{"formula": "KCuPuS3", "sg": "Cmcm", "xc": "r2SCAN meta-GGA", "energy above hull [meV/atom]": 0.0, "cohesive energy [eV/atom]": 4.32, "density [g/cm³]": 5.16, "formation energy with spin-orbit coupling [eV/atom]": -1.517}
{"formula": "TlFeBr3", "sg": "Pnma", "xc": "r²SCAN+U+rVV10", "energy above hull [meV/atom]": 0.0, "density [g/cm³]": 6.03, "formation energy with spin-orbit coupling [eV/atom]": -0.869}
{"formula": "BaAg2(CO3)2", "sg": "P-3", "xc": "r²SCAN+rVV10", "energy above hull [meV/atom]": 121, "cohesive energy [eV/atom]": 5.22, "density [g/cm³]": 4.76}
{"formula": "Fr2NaYbAt6", "sg": "Fm-3m", "xc": "r²SCAN+rVV10", "remark": "One compound that might be among its lowest competing phases, Yb6At13 (structure by analogy, space group P-1, with 38 atoms in its primitive cell), went uncalculated, so the energy above the hull may be too low", "energy above hull [meV/atom]": 24}
{"formula": "Y2CuInS4", "sg": "Cmcm", "xc": "r2SCAN meta-GGA", "energy above hull [meV/atom]": 50, "cohesive energy [eV/atom]": 4.93, "density [g/cm³]": 4.42}
{"formula": "RbTl2TaCl8", "sg": "P2/m", "xc": "r²SCAN+rVV10", "energy above hull [meV/atom]": 80, "cohesive energy [eV/atom]": 3.62, "density [g/cm³]": 4.27, "formation energy with spin-orbit coupling [eV/atom]": -1.558}
{"formula": "C17H14O6", "sg": "P-1", "xc": "r²SCAN+rVV10", "energy above hull [meV/atom]": 246, "cohesive energy [eV/atom]": 5.18, "density [g/cm³]": 1.57}
{"formula": "C7H9N2NaO6", "sg": "P-1", "xc": "r²SCAN+rVV10", "energy above hull [meV/atom]": 259, "cohesive energy [eV/atom]": 4.70, "density [g/cm³]": 1.75}
{"formula": "C14H18Cl2N2S2", "sg": "P21/c", "xc": "r²SCAN+rVV10", "energy above hull [meV/atom]": 168, "cohesive energy [eV/atom]": 4.57, "density [g/cm³]": 1.40}
{"formula": "Cd3In2Te6", "sg": "C2", "xc": "r²SCAN+rVV10", "energy above hull [meV/atom]": 8, "cohesive energy [eV/atom]": 2.69, "density [g/cm³]": 5.76, "formation energy with spin-orbit coupling [eV/atom]": -0.475}
{"formula": "MoO3", "sg": "Pna21", "xc": "r2SCAN meta-GGA", "energy above hull [meV/atom]": 0.0, "cohesive energy [eV/atom]": 5.61, "density [g/cm³]": 4.41, "expt.": "MoO3 (Pnma): density = 4.69 g/cm³ (298 K); MoO3 (orthorhombic, Pnma): cohesive energy = 2136 kJ/mol (atomization energy at 0 K)"}
{"formula": "C19H17ClO", "sg": "P21", "xc": "r²SCAN+rVV10", "energy above hull [meV/atom]": 232, "cohesive energy [eV/atom]": 5.02, "density [g/cm³]": 1.34}
{"formula": "C22H8F8I4", "sg": "P-1", "xc": "r²SCAN+rVV10", "energy above hull [meV/atom]": 352, "cohesive energy [eV/atom]": 5.08, "density [g/cm³]": 2.68, "formation energy with spin-orbit coupling [eV/atom]": -0.286}
{"formula": "SrCuVO4(OH)", "sg": "P212121", "xc": "r2SCAN meta-GGA", "energy above hull [meV/atom]": 0.0, "cohesive energy [eV/atom]": 5.20, "density [g/cm³]": 4.39}
{"formula": "Co3CrSe4", "sg": "P-43m", "xc": "r2SCAN meta-GGA", "energy above hull [meV/atom]": 123, "cohesive energy [eV/atom]": 3.81, "density [g/cm³]": 5.42}
{"formula": "FrSmZnSe3", "sg": "Cmcm", "xc": "r²SCAN+rVV10", "remark": "4f levels left out", "energy above hull [meV/atom]": 0.0, "density [g/cm³]": 5.99, "formation energy with spin-orbit coupling [eV/atom]": -1.626}
{"formula": "NaPrFeH6", "sg": "P3m1", "xc": "r2SCAN meta-GGA", "remark": "4f levels left out", "energy above hull [meV/atom]": 5, "density [g/cm³]": 4.46}
{"formula": "SrCaSn2O6", "sg": "Pmn21", "xc": "r2SCAN meta-GGA", "energy above hull [meV/atom]": 10, "cohesive energy [eV/atom]": 5.23, "density [g/cm³]": 5.96, "formation energy with spin-orbit coupling [eV/atom]": -2.476}
{"formula": "Ba6N3I2Cl", "sg": "P-3m1", "xc": "r²SCAN+rVV10", "energy above hull [meV/atom]": 2, "cohesive energy [eV/atom]": 4.09, "density [g/cm³]": 5.34, "formation energy with spin-orbit coupling [eV/atom]": -1.424}
{"formula": "Ni2PdPt9", "sg": "P4/mmm", "xc": "r2SCAN meta-GGA", "energy above hull [meV/atom]": 0.0, "cohesive energy [eV/atom]": 5.46, "density [g/cm³]": 18.7}
{"formula": "GdWN3", "sg": "P21/m", "xc": "r2SCAN meta-GGA", "energy above hull [meV/atom]": 8, "cohesive energy [eV/atom]": 6.43, "density [g/cm³]": 8.05, "formation energy with spin-orbit coupling [eV/atom]": -1.146}
{"formula": "BaP4O11", "sg": "P21/c", "xc": "r2SCAN meta-GGA", "energy above hull [meV/atom]": 5, "cohesive energy [eV/atom]": 5.40, "density [g/cm³]": 2.56}
{"formula": "LaBi2O4Br", "sg": "P4/mmm", "xc": "r2SCAN meta-GGA", "energy above hull [meV/atom]": 0.0, "cohesive energy [eV/atom]": 4.77, "density [g/cm³]": 7.83, "formation energy with spin-orbit coupling [eV/atom]": -2.012}
{"formula": "Ag7NbS6", "sg": "P1", "xc": "r2SCAN meta-GGA", "energy above hull [meV/atom]": 36, "cohesive energy [eV/atom]": 3.50, "density [g/cm³]": 5.81}